Calculated properties

At the r²SCAN level, Pd2Pt4Cu (C2/m) shows an ε″ (interband, 3 eV) of 11 and an ε″ (interband, 5 eV) of 4.6.

At the r2SCAN with HSE06 band edges level, Pm on Mg's site in α-Mg2V2O7 (P21/c) (site 4e at 0.31 0.11 0.18) (remark: further charges may be stable) shows an unpaired electron count excluding 4f shells at charge +1 of 0.00 and an unpaired electron count excluding 4f shells at charge 0 of 1.

At the r2SCAN with HSE06 band edges level, Li-site Ca (CaLi) in LiH (Fm-3m, #225) (remark: further charges may be stable) shows an unpaired-electron count n_unp at a net charge of +1 of 0.00 and an unpaired-electron count n_unp at a net charge of 0 of 1.

At the r²SCAN level, Sc2CoPt (P4/mmm, #123) shows a formation energy of -0.85 eV atom⁻¹.